With DFT-PBE, we obtain for KIrO3 (space group Cmcm, orthorhombic) a magnetic moment per formula unit of 0.00 μB.